Simulation summary

formula & symmetry & theory & La 5d contribution to N(E$_F$) in states per eV per La atom & La 4f contribution to N(E$_F$) in states per eV per La atom & Pt 5d contribution to N(E$_F$) in states per eV per Pt atom & Al 3p contribution to N(E$_F$) in states per eV per Al atom & Si 3p contribution to N(E$_F$) in states per eV per Si atom \\
\hline
LaPtAlSi$_2$ & I4mm & r2SCAN & 0.30 & 0.12 & 0.20 & 0.28 & 0.25 \\